Simulation summary

[r2SCAN meta-GGA] MgPdF6 (space group P-31c), at 600 K: phonon frequency below which 50% of the heat is carried = 65 1/cm, phonon frequency below which 90% of the heat is carried = 213 1/cm
[r2SCAN meta-GGA] Bi2MgPtO6 (space group P21/c), at 600 K: phonon frequency below which 50% of the heat is carried = 42 1/cm, phonon frequency below which 90% of the heat is carried = 152 1/cm
[r2SCAN meta-GGA] cadmium uranate (CdUO4) (space group Cmmm), at 600 K: phonon frequency below which 50% of the heat is carried = 62 1/cm, phonon frequency below which 90% of the heat is carried = 362 1/cm
[r2SCAN+U] MnSnSb2O8 (space group Cmmm), at 600 K: phonon frequency below which 50% of the heat is carried = 87 1/cm, phonon frequency below which 90% of the heat is carried = 220 1/cm
[r2SCAN+U] NiAs2O4 (space group P42/mbc), at 600 K: phonon frequency below which 50% of the heat is carried = 50 1/cm, phonon frequency below which 90% of the heat is carried = 235 1/cm
[r2SCAN+U] NiGa2TeO6 (space group C2/c), at 600 K: phonon frequency below which 50% of the heat is carried = 56 1/cm, phonon frequency below which 90% of the heat is carried = 159 1/cm
[r2SCAN+rVV10] SrCa2P2 (space group P-3m1), at 300 K: phonon frequency below which 50% of the heat is carried = 57 1/cm, phonon frequency below which 90% of the heat is carried = 168 1/cm
[r2SCAN meta-GGA] sodium hexatitanate (Na2Ti6O13) (space group C2/m), at 300 K: phonon frequency below which 50% of the heat is carried = 169 1/cm, phonon frequency below which 90% of the heat is carried = 462 1/cm
[r2SCAN meta-GGA] SrCaZnP2 (space group Cmc21), at 300 K: phonon frequency below which 50% of the heat is carried = 49 1/cm, phonon frequency below which 90% of the heat is carried = 134 1/cm
[r2SCAN meta-GGA] Au3AsS3 (space group R3c), at 600 K: phonon frequency below which 50% of the heat is carried = 32 1/cm, phonon frequency below which 90% of the heat is carried = 120 1/cm
[r2SCAN+rVV10] CrNbS5 (space group P21/m), at 600 K: phonon frequency below which 50% of the heat is carried = 68 1/cm, phonon frequency below which 90% of the heat is carried = 151 1/cm
[r2SCAN+rVV10] ordered GeSe0.875S0.125 (space group P-1), at 300 K: phonon frequency below which 50% of the heat is carried = 40 1/cm, phonon frequency below which 90% of the heat is carried = 86 1/cm